| Compound | Space group | Functional | Result |
|---|---|---|---|
| BiSb<sub>2</sub>Sn<sub>2</sub> | R-3m, no. 166 | r2SCAN+rVV10 | interband contribution to ε<sub>2</sub> at 3 eV 3.0; interband contribution to ε<sub>2</sub> at 5 eV 1.6 |
| La8AsP3Se4 | R-3m | r2SCAN+rVV10 | interband contribution to ε<sub>2</sub> at 0.5 eV 7.7; interband contribution to ε<sub>2</sub> at 0.75 eV 3.4; interband contribution to ε<sub>2</sub> at 1 eV 1.4; interband contribution to ε<sub>2</sub> at 1.25 eV 0.67; interband contribution to ε<sub>2</sub> at 1.5 eV 0.43; interband contribution to ε<sub>2</sub> at 2 eV 0.83 |
| B<sub>2</sub>Ni<sub>2</sub>Zr | Cmc2<sub>1</sub>, no. 36 | DFT (r2SCAN) | interband contribution to ε<sub>2</sub> at 3 eV 12; interband contribution to ε<sub>2</sub> at 5 eV 7.8 |
| ordered SrSn<sub>1.5</sub>Ge<sub>0.5</sub> | Pmm2, no. 25 | DFT (r2SCAN) | interband contribution to ε<sub>2</sub> at 3 eV 10; interband contribution to ε<sub>2</sub> at 5 eV 5.6 |